formula, symmetry, system, method, remark, result, measured
Sn3Si, P-4m2, (211) surface, r2SCAN+rVV10, perhaps lowered by a distortion, surface energy σ 0.86 J/m2, -
Sr2Pd5AuGa2, P4mm, -, MACE-MPA-0 (machine-learned potential), -, mean atomic volume 20.7 A^3/atom, -
"largely disordered Ca on top of a-HfO2, with 4.5 O/nm² at the interface", -, -, r2SCAN with HSE06 band edges, a learned potential made the glass; doubtful, p-type Schottky barrier 4.649 eV, -
SrRu2Ga5, "C2/m, no. 12", -, GAM, -, mean atomic volume 18.8 A^3/atom, -
KHg2-type SrAl2, -, -, DFT (r2SCAN), -, reflectivity (450 nm) 59 %; reflectivity (550 nm) 62 %; reflectivity (633 nm) 57 %; reflectivity (650 nm) 56 %, -
CrPSeS3, "C2/m, no. 12", for T = 300 K, r2SCAN+rVV10, -, cubic anharmonic force as a percentage of the harmonic force at classical thermal displacements 16; 100 × τ_4ph⁻¹/τ_total⁻¹ for heat-carrying modes 4; tunnelling contribution as a percentage of thermal conductivity 1, -
stoiberite (Cu5V2O10), -, -, DFT (r2SCAN), -, hull distance 14 meV per atom; energy of cohesion 4.85 eV atom⁻¹; volumetric mass density 4.83 g/cc, "density 5 g/cm³ (stoiberite, synthetic, specific gravity)"
Cs2RuO4, "Pnma, no. 62", -, DFT (r2SCAN), -, average second-order on-site IFC of Cs atoms 32 N/m; average second-order on-site IFC of Ru atoms 671 N/m; average second-order on-site IFC of O atoms 200 N/m, -
TiGe2, "P6222, no. 180", -, DFT (r2SCAN), -, first-neighbor distance r(Ge–Ge) 2.67 Å; shortest Ti–Ge bond length 2.67 Å, -
cubic perovskite BaRuO3, Pm-3m, -, DFT (r2SCAN), -, volume-normalised absorption cross-section of a small spherical particle in water over 400–700 nm 9.1 μm²/μm³; volume-normalised absorption cross-section of a small spherical particle in water over 700–1350 nm 28 μm²/μm³, -
SrMg, "Pmma, no. 51", -, DFT (PBEsol), -, D(E) averaged from about 0.4 eV below to about 0.4 eV above EF 0.883 states/eV per atom; largest normal-mode wavenumber at the simulation cell's Brillouin-zone center 171.3 1/cm, -
C6H18O8P2Zn, "C2/c, no. 15", -, r2SCAN+rVV10, -, valence-band hole effective mass at an angle of 32° to the reciprocal axis c* 0.53 m₀; hole mass 11° off [10−1] 16 m₀, -
Hf5Si4, "P41212, no. 92", "substitutional tin impurity at the silicon site (site 1 of 2), site fraction 1/16", DFT (r2SCAN), -, D(E) averaged from about 0.4 eV below to about 0.4 eV above EF 0.479 states/eV per atom, -
PtInTe, "Pca21, no. 29", -, DFT (r2SCAN), -, average imaginary part of the interband relative permittivity (800–2500 nm) 24, -
Ni4Pt4Ga, I4/mmm, -, DFT (r2SCAN), -, bulk elastic modulus 227 GPa, -
PdPtS2, "I4122, no. 98", -, hybrid DFT (HSE06), -, calculated band gap 1.27 eV, -
KNa2BN2, "I4/mmm, no. 139", negative charge carriers (e⁻), r2SCAN+SOC, -, (S²σ/τ)_max at T = 300 K 2.8 ×10¹⁰ W/(m K² s); (S²σ/τ)_max at T = 600 K 7.8 ×10¹⁰ W/(m K² s); (S²σ/τ)_max at T = 900 K 14 ×10¹⁰ W/(m K² s), -
Y9Al3N2, P-3m1, -, DFT (r2SCAN), -, average Bader volume of Y 18.8 Å3; average Bader volume of Al 41.4 Å3; average Bader volume of N 15.3 Å3, -
β-Al0.25In0.5Ga1.25O3/β-AlIn0.5Ga0.5O3 heterojunction grown on β-Al0.5In0.5GaO3(−201), -, -, a dielectric-dependent hybrid+SOC, -, conduction band lineup (β-AlIn0.5Ga0.5O3 measured from β-Al0.25In0.5Ga1.25O3) 0.309 eV; calculated energy gap of β-Al0.25In0.5Ga1.25O3 4.60 eV; calculated energy gap of β-AlIn0.5Ga0.5O3 5.11 eV, -
NiAl(110) on Si-ended Ti3SiC2(0001) (312 MAX structure), -, -, r2SCAN+rVV10, -, "work of interfacial separation per unit area 3.07 J/m2; min(W_sep, 2γ_metal) 3.07 J/m2; contact angle 57.6 °; separation between the metal and substrate slabs 1.88 Å", -
Ti5Cu3, "P4/mmm, no. 123", -, DFT (r2SCAN), -, "C33 162.6 GPa; C44 82.40 GPa; Poisson's ratio (Voigt–Reuss–Hill average) 0.335; longitudinal sound velocity vl (polycrystalline) 5.815 km/s; speed of sound (shear waves, polycrystal) 2.898 km/s; Debye temperature from elastic constants 392.9 K", -
KHgN3O6, "R3, no. 146", -, DFT (PBEsol), -, formation energy per atom -0.59 eV atom⁻¹, -
PtRh2, "Cmcm, no. 63", -, PET-OMAD-S (machine-learned potential), -, wavenumber of the lowest-lying optical phonon at the Brillouin zone centre (negative if imaginary) 104.9 1/cm, -
Cd3SnS3Se, "P4/mmm, no. 123", -, SOGGA, -, reflectance R at λ = 589 nm 42.51 %; real part of the complex refractive index at 589 nm 3.537; imaginary part of the refractive index at 589 nm 2.006; real part of the complex refractive index at 193 nm 1.301; imaginary part of the refractive index at 193 nm 1.759, -
C3H11NO7P2Zn, "P-1, no. 2", -, r2SCAN+rVV10 shifted to the HSE06 gap, -, long-wavelength limit of the optical refractive index n∞ 1.60; electronic dielectric constant 2.55; real part of the complex refractive index at 589 nm 1.61; long-wavelength Δn 0.034; optical birefringence at 589 nm 0.035; Abbe coefficient 74, -
GdCo2Ge2, I4/mmm, -, DFT (r2SCAN), -, volumetric mass density 8.88 g/cc; formation energy ΔEcp relative to the most competing phases 11 meV per atom; energy of cohesion 4.77 eV atom⁻¹; density of states at the Fermi energy 0.49 per eV per atom, -
ZrCr2, "I41/amd, no. 141", -, DFT (r2SCAN), -, interband imaginary permittivity ε″ at 0.5 eV 56; interband imaginary permittivity ε″ at 0.75 eV 59; interband imaginary permittivity ε″ at 1 eV 44; interband imaginary permittivity ε″ at 1.25 eV 31; interband imaginary permittivity ε″ at 1.5 eV 27; interband imaginary permittivity ε″ at 2 eV 25, -
ordered SrSe0.8Te0.2, "Immm, no. 71", -, AM05, -, mean atomic volume 31.5 A^3/atom, -
YFe2Ga2B, P4/mmm, -, DFT (r2SCAN), -, "real part of the dielectric function at 633 nm 3.0; optical dielectric constant (imaginary part, 633 nm) 14", -
Rb2NpO4(O2), Immm, -, DFT (r2SCAN), -, hull distance 97 meV per atom; energy of cohesion 4.56 eV atom⁻¹; volumetric mass density 4.81 g/cc; spin-orbit-corrected formation energy per atom -2.038 eV atom⁻¹, -
Y3Ag2Au, "P4/mmm, no. 123", -, DFT (r2SCAN), -, interband imaginary permittivity ε″ at 0.5 eV 56; interband imaginary permittivity ε″ at 0.75 eV 53; interband imaginary permittivity ε″ at 1 eV 24; interband imaginary permittivity ε″ at 1.25 eV 10; interband imaginary permittivity ε″ at 1.5 eV 6.4; interband imaginary permittivity ε″ at 2 eV 5.6, -
Sn2O3, R-3, S on O's site, r2SCAN+rVV10 with HSE06 band edges, -, transition level ε(+/0) measured down from the CBM 3.00 eV; transition level ε(0/2-) measured from the VBM 2.57 eV, -